We ran r2SCAN+rVV10 on Ba2Sc2Bi2P in I4/mmm and found that its Fermi-level density of states g(E_F) in the presence of SOC is 0.85 per eV per atom. When InCuO in P21/m (at 4.5 GPa) is calculated with HSE06 hybrid DFT, the calculated VBM–CBM gap is 0.00 eV. When Cd2UO5 in C2/c is calculated with DD-r2SCANH with spin-orbit coupling, the calculated VBM–CBM gap is 4.30 eV. We ran DFT (PBEsol) on Pt2Zn in Pmma and found that its volume is 14.4 Å³ per atom. We ran r2SCAN meta-GGA on Ir2Al2Ge in P-3m1 and found that its density of electronic states g(E) within roughly 0.2 eV on either side of the Fermi level is 0.360 states/eV per atom. When VFe2Zn in P4/mmm is calculated with r2SCAN + spin-orbit coupling, the m_L(V) with spins along the c direction is -0.017 μB and the V orbital moment for magnetization along the a axis is -0.024 μB. When an O self-interstitial in α-Li3BO3 (in the growth that favours it most) is calculated with r2SCAN with HSE06 band edges (remark: further charges may be stable), the defect formation energy at the valence band maximum (q = +1) is 1.98 eV, the defect formation energy at the valence band maximum (q = 0) is 2.64 eV, the defect formation energy at the valence band maximum (q = -1) is 5.89 eV and the defect formation energy at the valence band maximum (q = -2) is 8.98 eV. When CsUF6 in R-3 is calculated with PBEsol+SOC, the largest atomic spin magnetic moment is 0.839 μB and the max. abs. orbital moment on a single atom is 0.939 μB. When C8H24N6NiO4 in P-1 is calculated with r2SCAN+rVV10, the V_zz at the Ni nucleus is -4.45 ×10²¹ V/m², the Ni quadrupolar asymmetry parameter η_Q is 0.06, the unsigned quadrupole coupling constant (QCC) of Ni is 17.4 MHz and the highest-frequency Ni NQR line is 8.73 MHz. When Sc5Ge4 in Pnma is calculated with r2SCAN meta-GGA, the vibrational Helmholtz energy A_vib at 50 K is 32 meV/atom, the vibrational Helmholtz energy A_vib at 100 K is 30 meV/atom, the vibrational Helmholtz energy A_vib at 200 K is 13 meV/atom, the vibrational Helmholtz energy A_vib at 298 K is -15 meV/atom, the vibrational Helmholtz energy A_vib at 600 K is -142 meV/atom and the vibrational Helmholtz energy A_vib at 1000 K is -370 meV/atom. We ran r2SCAN meta-GGA on the Re2Si3 (110) surface in I4/mmm and found that its E_surf is 1.95 J m-2. We ran r2SCAN with HSE06 band edges on Zn on Sc's site in MgScGaO4 in Imma (in the growth that favours it most) (remark: further charges may be stable) and found that its defect formation energy E^f for a mid-gap Fermi level is 0.31 eV. When the β-Al0.5In0.25Ga1.25O3/β-(Al0.375Ga0.625)2O3 interface on a (−201) β-Ga2O3 substrate is calculated with a dielectric-dependent hybrid + spin-orbit coupling, the conduction band offset (β-(Al0.375Ga0.625)2O3 relative to β-Al0.5In0.25Ga1.25O3) is 0.280 eV, the calculated band gap E_g of β-Al0.5In0.25Ga1.25O3 is 5.183 eV and the calculated band gap E_g of β-(Al0.375Ga0.625)2O3 is 5.731 eV. We ran r2SCAN meta-GGA on nickel disilicide deposited on silicon(111), with segregated Te and found that its interface energy is 0.72 J m-2. We ran r2SCAN with HSE06 band edges on interstitial Cl in wurtzite AlN in P63mc and found that its unpaired electron count at charge +1 is 0.00, its unpaired electron count at charge 0 is 1 and its unpaired electron count at charge -1 is 0.00. When C16H28CoN10O10 in P-1 is calculated with r2SCAN+rVV10, the minimum O–H interatomic distance is 0.97 Å, the minimum C–H interatomic distance is 1.08 Å, the minimum C–O interatomic distance is 1.25 Å, the shortest N–N bond length is 1.31 Å, the minimum C–N interatomic distance is 1.32 Å and the minimum Co–O interatomic distance is 2.07 Å.